Calculated properties

Compound; Symmetry; System; Method; Remark; Result
Be3(AsO4)2·2H2O; #15; -; hybrid DFT (HSE06); -; "theoretical least direct gap 6.45 eV; theoretical band gap with spin-orbit coupling 6.45 eV"
Cr2(SO4)3 (chromium(III) sulfate); #148; -; r²SCAN+U; -; "rms displacement at 298 K (Cr, c) 0.068 Å; rms displacement at 298 K (Cr, perpendicular to c) 0.067 Å; rms displacement at 298 K (S, c) 0.072 Å; rms displacement at 298 K (S, perpendicular to c) 0.068 Å; rms displacement at 298 K (O, c) 0.108 Å; rms displacement at 298 K (O, perpendicular to c) 0.100 Å"
YIn2Sn (1 1 1) surface; #123; -; r²SCAN+rVV10; -; work function 4.0 eV
Sr3W2O9; #15; free carriers (electrons); r²SCAN+SOC; -; "highest power factor over relaxation time (300 K) 4.2 ×10¹⁰ W/(m K² s); highest power factor over relaxation time (600 K) 13 ×10¹⁰ W/(m K² s); highest power factor over relaxation time (900 K) 22 ×10¹⁰ W/(m K² s)"
SrMgPd2Ga; I-4m2; -; r²SCAN+rVV10; -; volume 21 Å³ per atom
Ta2CrMn; #225; -; hybrid DFT (HSE06); -; lowest optical phonon at the zone centre (negative if imaginary) 175.6 cm⁻¹
NH4Zr2(PO4)3; #161; -; r²SCAN shifted to the HSE06 gap; -; "onset of direct absorption at 1 per μm 6.47 eV; theoretical onset above band gap 0.16 eV; onset of direct absorption at 10 per μm 6.59 eV; direct absorption at 589 nm 0.00 per μm; efficiency of an ideal solar cell 0.5 μm thick by direct absorption 0.0 %"
Hf3Cu2; #139; -; DFT (r2SCAN); -; formation energy -0.1 eV per atom
Nb2SiTe4; #14; -; r²SCAN+rVV10; -; band centre from the valence band top (filled shells, Te 5p) -3.31 eV
Zn7Al; Fm-3m; -; DFT (r2SCAN); -; volume 15 Å³ per atom
ordered Hf0.5Zr0.5O2; #7; (Sc_Hf + Al_Hf) complex, chemically ordered alloy; DFT (r2SCAN); "the host may rearrange around Al_Hf–Sc_Hf(+1); the host may rearrange around Al_Hf–Sc_Hf(0)"; transition level above valence band (+1/0) -0.04 eV
BaPuBr6; #148; -; r²SCAN+rVV10; -; magnetisation 0.16 T